Computed values

DFT (PBEsol) gives rhombohedral In3Ga2B2P7 [R3m] a volume of 19.8 Å³ per atom.

SevenNet-0+D3(BJ) (machine-learned potential) predicts that TeI4 [I41/amd] (-2.4% biaxial strain in the (001) plane) has a volume of 40.4 Å³ per atom.

r²SCAN+rVV10 predicts that monoclinic NbPt2S3Te3 [Cm] has a volume of 24.0 Å³ per atom.

DFT (r2SCAN) predicts that ScAlN2 [P3m1] has a volume of 12.4 Å³ per atom.